We ran r²SCAN on Co$_{3}$ZnN [Pm$\bar{3}$m, #221] and found that its density is 8.27 g/cm³, its cohesive energy is 4.14 eV/atom and its states at Fermi level is 0.497 per eV per atom.

When BaPtAs [P6$_{3}$/mmc, #194] is calculated with GGA-PBEsol, the logarithmic mean energy of the phonons that couple is 8.5 meV, the London penetration depth without defects is 63 nm, the coherence length without defects is 50 nm, the spread of the superconducting gap over the Fermi surface is 51 % and the product of λ and the phonons' mean square energy is 103 meV².